DFT results

DD-RSH-CAM with spin-orbit coupling gives stannous sulfide in R3 a calculated excess of the least direct gap over the band gap by DD-RSH-CAM of 0.06 eV.
DD-RSH-CAM with spin-orbit coupling predicts that ordered Ga0.5Al0.5Te in P-6m2 has a calculated excess of the least direct gap over the band gap by DD-RSH-CAM of 0.66 eV.
DD-RSH-CAM with spin-orbit coupling gives potassium metatantalate in Pm-3m a calculated excess of the least direct gap over the band gap by DD-RSH-CAM of 0.63 eV.
DD-RSH-CAM with spin-orbit coupling gives 1T-ZrSe2 in P-3m1 a calculated excess of the least direct gap over the band gap by DD-RSH-CAM of 0.85 eV.